DFT results

AM05 predicts that chalcopyrite copper indium ditelluride has a conventional cell volume of 477.8 Å³ and a number of formula units Z of 4. r2SCAN+rVV10 predicts that ScSb3Se2Te4 in R3m has a volume of the unit cell (hexagonal axes, 30 atoms) of 902.0 Å³.